DFT results

| crystal | space group | method | convex hull distance ΔE_hull [meV per atom] | cohesion energy [eV/atom] | crystallographic density Dx [g cm⁻³] | ΔEf with SOC [eV/atom] |
|---|---|---|---|---|---|---|
| Rb2CrPu3O12 | C2/m | r²SCAN | 157 | 5.18 | 6.32 | -2.559 |